DFT results

At the r2SCAN+rVV10 level, a film of NiAl(110) on BaO-terminated BaTiO3(001) (cubic perovskite type) (remark: the interface didn't stay intact; this method failed a lab check: a work of adhesion's change between two substrates) shows a reversible work per unit area to separate the interface into two free surfaces of 0.84 J m-2, a metal–substrate work of adhesion Wa (not exceeding 2σ_metal) of 0.84 J m-2 and an equilibrium wetting angle θeq of 125 °. According to r2SCAN+rVV10, Ru(0001) on ZnGa2O4(001) (spinel structure) (remark: this method failed a lab check: a work of adhesion's change between two substrates) has a reversible work per unit area to separate the interface into two free surfaces of 1.54 J m-2, a metal–substrate work of adhesion Wa (not exceeding 2σ_metal) of 1.54 J m-2 and an equilibrium wetting angle θeq of 122 °. At the r2SCAN+rVV10 level, a film of H-phase Ti2AlN(0001) on face-centered cubic Au(111) shows a work per unit area to separate the interface into two free surfaces of 4.79 J m-2, a shortest film–substrate distance of 2.78 Å and a contact potential difference of -0.361 eV. At the r2SCAN+rVV10 level, a film of bct In(101) on body-centered cubic W(111) shows a work per unit area to separate the interface into two free surfaces of 3.15 J m-2, a shortest film–substrate distance of 2.83 Å and a contact potential difference of -0.307 eV.